Within r2SCAN, Sr4Bi3SbO12 (P-1) is found to have a magnetic moment per formula unit of 0.00 μB.